DFT results

r2SCAN+U gives ScMoO3 [R3c] a G-modulus of 75 GPa and a modulus of elasticity of 199 GPa.

r2SCAN predicts that Ba₂Ag₄GaSn₃ [P-4m2] has a G-modulus of 20.9 GPa, a modulus of elasticity of 55.5 GPa, a Poisson's coefficient ν of 0.33, a crystal density of 7.21 g/cm³, a bulk modulus B of 54.3 GPa and a universal anisotropy index (5G_V/GR + KV/KR − 6) of 0.31.

r2SCAN gives Y3Cu5 [Cmcm] a G-modulus of 18 GPa and a modulus of elasticity of 50 GPa.

r2SCAN predicts that Ir₆CuGa₅ [Cmmm] has a G-modulus of 97.9 GPa, a modulus of elasticity of 260 GPa, a Poisson's coefficient ν of 0.33, a crystal density of 15.9 g/cm³, a bulk modulus B of 250 GPa and a universal anisotropy index (5G_V/GR + KV/KR − 6) of 0.08.